First-principles data

r2SCAN meta-GGA run on Ga2Te3 (space group Cc, No. 9) finished: unit cell volume = 641.8 Å³, number of formula units Z = 4, volume per atom = 32.09 Å³
r2SCAN+rVV10 run on Si3SeS5 (space group C2/m, No. 12) finished: volume of the unit cell = 1791 Å³, number of formula units Z = 8, volume per atom = 24.87 Å³
r2SCAN meta-GGA run on Mn2BiTe (space group Pmma, No. 51) finished: unit-cell volume = 195.4 Å³, number of atoms in the cell = 8, volume per atom = 24.42 Å³
r2SCAN+D3 run on La2RhI2 (space group R-3m, No. 166) finished: unit cell volume (hexagonal axes, 15 atoms) = 518.7 Å³
PET-OMat-S (machine-learned potential) run on In4YSc3N8 (space group P3m1, No. 156) finished: cell volume V (Z = 1) = 251.4 Å³
r2SCAN meta-GGA run on Th2ScSi6 (space group P6/mmm, No. 191) finished: conventional cell volume = 175.3 Å³, number of atoms in the cell = 9
DFT-LDA run on BeMg3Hg3S7 (space group R3m, No. 160) finished: unit-cell volume (hexagonal axes, 42 atoms) = 923.8 Å³
r2SCAN meta-GGA run on Sr6CrTi5IrV11O48 (space group P1) finished: unit cell volume (Z = 1) = 1026 Å³, volume per atom = 14.25 Å³
GGA-PBEsol run on TaVO5 (space group P21/m, No. 11) finished: cell volume V (Z = 2) = 179.6 Å³, volume per atom = 12.83 Å³
EAM (force field) run on L12 AuCu3 finished: volume of the conventional unit cell = 52.11 Å³, number of formula units Z = 1
GGA-PBE run on CoMn (space group Pm-3m, No. 221) finished: conventional cell volume (2 atoms) = 23.33 Å³
DFT-LDA run on W (space group Im-3m, No. 229) finished: unit cell volume (2 atoms) = 30.71 Å³
GGA-PBEsol run on Bi2S2Se (space group Immm) finished: unit cell volume (Z = 2) = 294.6 Å³, volume per atom = 29.46 Å³
HSE06 hybrid DFT run on TiTa2Nb3N6 (space group P3m1, No. 156) finished: volume of the conventional unit cell = 125.9 Å³, number of atoms in the cell = 12
r2SCAN+rVV10 run on NaBiTi2O6 (space group P4mm, No. 99) finished: volume of the conventional unit cell (Z = 1) = 122.4 Å³
HSE06 hybrid DFT run on GaAlB2As4 (space group Pm) finished: unit cell volume = 145.1 Å³, number of formula units Z = 1
SCAN run on In2GaN2As (space group P3m1) finished: volume of the unit cell (Z = 1) = 106.3 Å³
MACE-MPA-0 (machine-learned potential) run on PdNiGeSi (space group Pmm2, No. 25) finished: cell volume V = 55.39 Å³, number of atoms in the cell = 4, volume per atom = 13.85 Å³
GGA-PBEsol run on In3Al2BP6 (space group P3m1, No. 156) finished: volume of the unit cell = 256.3 Å³, number of atoms in the cell = 12
GFN1-xTB (tight binding) run on Al6As5Sb (space group Cm, No. 8) finished: conventional cell volume = 533.8 Å³, number of formula units Z = 2
PET-MAD-S 1.6 (machine-learned potential) run on Si2CGe (space group P3m1, No. 156) finished: cell volume = 60.49 Å³, number of formula units Z = 1
r2SCAN meta-GGA run on Na2TlPO4 (space group I-42m) finished: unit cell volume = 230.4 Å³, number of formula units Z = 2
PET-OMAD-S (machine-learned potential) run on PdAlSn (space group F-43m) finished: unit cell volume = 231.8 Å³, number of formula units Z = 4
MACE-MPA-0 (machine-learned potential) run on HfTiMoN3 (space group Pm, No. 6) finished: volume of the conventional unit cell = 127.9 Å³, number of atoms in the cell = 12
r2SCAN meta-GGA run on KCu3Re6Te3S8 (space group R3c, No. 161) finished: unit-cell volume (hexagonal axes, Z = 6) = 2824 Å³, volume per atom = 22.41 Å³
GGA-PBEsol run on V4NiGa (space group Cmmm, No. 65) finished: unit cell volume (Z = 2) = 150.8 Å³, volume per atom = 12.56 Å³
r2SCAN+rVV10 run on Fr3Sn2Br9 (space group P-3m1) finished: volume of the conventional unit cell (Z = 1) = 505.4 Å³
HSE06 hybrid DFT run on MgNbNi2 (space group P4/mmm) finished: unit cell volume (Z = 1) = 54.92 Å³
r2SCAN meta-GGA run on Gd2CBr (space group P63/mmc, No. 194) finished: conventional cell volume = 172.6 Å³, number of atoms in the cell = 8, volume per atom = 21.57 Å³
r2SCAN meta-GGA run on Mg3Ag (space group P63/mmc) finished: volume of the unit cell (Z = 2) = 167.0 Å³
r2SCAN meta-GGA run on ScMnFe2C (space group P4/mmm, No. 123) (remark: doubtful) finished: conventional cell volume = 64.27 Å³, number of formula units Z = 1
r2SCAN+rVV10 run on PdTe3 (space group P2/m, No. 10) finished: unit cell volume = 317.0 Å³, number of atoms in the cell = 12